* trigonal YCaLiBr6 [No. 163], lithium-site magnesium (MgLi): r2SCAN+rVV10 with HSE06 band edges (remark: further charges may be stable) ZPL position for hole capture by a center of charge 0 4.31 eV, reorganization energy for hole capture by the q = 0 defect 0.43 eV, average phonon energy ⟨ħω⟩ for hole trapping at a defect of charge 0 25 meV, lower limit on the Huang–Rhys factor for hole capture by a center of charge 0 17.6, crossing-point barrier for nonradiative multiphonon hole capture by the center in charge state 0 8.63 eV, free-to-bound emission peak (radiative hole capture, initial q = 0) 3.88 eV